Calculated properties

orthorhombic Ga2EuSe4 in Fddd, orthorhombic | revPBE+D3 | spin moment per Eu atom: 6.83 μB